Computed values

When BaLaON [Pca21] is calculated with DFT (r2SCAN), the band-gap shift per unit pressure is 18.1 meV/GPa, the computed volume deformation potential of the band gap a_V is -1.06 eV and the bulk modulus (K) is 58.6 GPa. When BBa3O3P [P63/mmc, hexagonal] is calculated with DFT (r2SCAN), the shear modulus is 29.9 GPa, the Young's modulus E is 74.7 GPa, the Poisson's ratio σ is 0.25, the volumetric mass density is 4.65 g/cm^3, the bulk modulus (K) is 46.2 GPa and the elastic anisotropy (universal index) is 0.50. We ran r2SCAN+rVV10 on PdSi2Zr2 [C2/m, monoclinic] and found that its density of states N(E) averaged over approximately E_F ± 0.2 eV is 0.411 states/eV per atom. We ran r2SCAN+SOC on Ag2In2SeTe3 [C2, monoclinic] (remark: The undoped crystal's own electrons and holes change the coefficient by 10 μV/K or more up to 10¹⁸ per cm³ at 600 K and up to 10¹⁹ at 900 K, and the second set's often at heavier doping and lower temperature too. Those values, of which some even have their sign reversed, hang on the gap, and on giving electrons and holes the same relaxation time. r2SCAN usually makes a gap too narrow. HSE06 gives these bands a gap of 0.79 eV) and found that its Seebeck coefficient at zero doping and 300 K with 1/τ(E) ∝ DOS(E) is -650 uV/K, its Seebeck coefficient at zero doping and 600 K with 1/τ(E) ∝ DOS(E) is -317 uV/K and its Seebeck coefficient at zero doping and 900 K with 1/τ(E) ∝ DOS(E) is -206 uV/K.